Ga3Au4 (space group I4/mmm) by PET-OMat-S (machine-learned potential) -> unit cell volume (Z = 2) 251.9 Å³
alpha-titanium (space group P6_3/mmc) by GFN1-xTB (tight binding) -> unit cell volume (2 atoms) 36.45 Å³
InVRu2 (space group Fm-3m) by r2SCAN -> unit cell volume 237.0 Å³, number of atoms in the cell 16, volume per atom 14.81 Å³
Cu2AgPt (space group P2) by MACE-MPA-0 (machine-learned potential) -> unit cell volume 115.8 Å³, number of formula units Z 2, volume per atom 14.48 Å³
PdAg5 (space group P-62m) by HSE06 -> unit cell volume (Z = 1) 103.3 Å³
MoHfWO6 (space group P1) by optPBE-vdW (remark: not the ground state) -> unit cell volume (9 atoms) 164.8 Å³
rock salt scandium monosulphide (space group Fm-3m) by HSE06 -> unit cell volume (Z = 4) 139.3 Å³
Ir2InGe (space group P4/mmm) by r2SCAN -> unit cell volume 62.27 Å³, number of formula units Z 1, volume per atom 15.57 Å³
TiKSi2O6 (space group C2/c) by r²SCAN+U -> unit cell volume (40 atoms) 469.6 Å³, volume per atom 11.74 Å³
TaMn2B (space group Cmcm) by HSE06 -> unit cell volume (16 atoms) 172.3 Å³
AlRe3 (space group Fm-3m) by PET-MAD-S 1.6 (machine-learned potential) -> unit cell volume 230.9 Å³, number of formula units Z 4, volume per atom 14.43 Å³
Ge4SiC3 (space group P3m1) by PBE -> unit cell volume (Z = 1) 115.9 Å³, volume per atom 14.48 Å³
Al3AsP2 (space group P3m1) by r2SCAN -> unit cell volume (6 atoms) 127.5 Å³
ReMo2ZrS8 (space group P3m1) by PBE+D3(BJ) -> unit cell volume 218.6 Å³, number of formula units Z 1
Sn2Na (space group Fmmm) by PBE -> unit cell volume (Z = 4) 348.2 Å³
InKTe2 (space group I4/mcm) by PET-OMat-S (machine-learned potential) -> unit cell volume 583.1 Å³, number of formula units Z 4
C49 TiSi2 (space group Cmcm) by HISS -> unit cell volume 165.4 Å³, number of atoms in the cell 12
Li2TaNbO6 (space group C2/c) by r²SCAN+rVV10 -> unit cell volume 469.3 Å³, number of atoms in the cell 40
ThRb4O4 (space group C2/m) by r2SCAN -> unit cell volume 414.7 Å³, number of atoms in the cell 18, volume per atom 23.04 Å³
Ca2TiRuO6 (space group P4/mmm) by r2SCAN (remark: doubtful) -> unit cell volume 115.8 Å³, number of formula units Z 1
FeNiGaAl (space group Pmmm) by r2SCAN -> unit cell volume 48.28 Å³, number of atoms in the cell 4
magnesium metagermanate (space group R32) by PET-OMAD-S (machine-learned potential) -> unit cell volume (hexagonal axes, 30 atoms) 291.0 Å³
ferroelectric orthorhombic hafnium(IV) oxide by PBEsol -> unit cell volume (Z = 4) 132.1 Å³
Cu3FrS2 (space group P-3m1) by TM -> unit cell volume 159.0 Å³, number of atoms in the cell 6
Ni3InC (space group Pm-3m) by r2SCAN -> unit cell volume (5 atoms) 56.50 Å³, volume per atom 11.30 Å³
LiNaTe (space group P4/nmm) by r2SCAN -> unit cell volume 150.1 Å³, number of atoms in the cell 6
Y3Li2K4H10 (space group I4mm) by PBE -> unit cell volume (38 atoms) 711.4 Å³
NaCl-type thallium monobromide by PBEsol -> unit cell volume (Z = 4) 281.9 Å³
Pd2PSb2Cl (space group P2_1) by PBEsol -> unit cell volume 239.9 Å³, number of atoms in the cell 12
HgNaKBr4 (space group P2_1/m) by r²SCAN+rVV10 -> unit cell volume 444.2 Å³, number of formula units Z 2
ZnCuO2 (space group P-4m2) by LDA -> unit cell volume (8 atoms) 87.63 Å³
CdZnSe2 (space group R3m) by PBEsol -> unit cell volume (hexagonal axes, 12 atoms) 301.5 Å³